Calculated properties

Compound & Symmetry & Theory & Result \\
\hline
PMCA SnZnCu$_2$S$_4$ & - & optB86b-vdW & theoretical band gap 0.00 eV \\
AgSn2Se3 & Immm & r²SCAN+rVV10, from the optical spectrum & plasma energy of the free electrons 3.92 eV \\